At the r2SCAN level, Ho₂NiPt₇ (space group Pm) shows a unit cell volume (10 atoms) of 167.3 Å³.